DFT results

Calculations on CsAuO [I4/mmm] with MACE-MPA-0 (machine-learned potential) yield a unit cell volume (24 atoms) of 684.8 Å³ and a volume per atom of 28.53 Å³.
With DFT (PBE), we obtain for YIr2BeB [Fdd2] a volume of the unit cell (40 atoms) of 614.0 Å³ and a volume per atom of 15.35 Å³.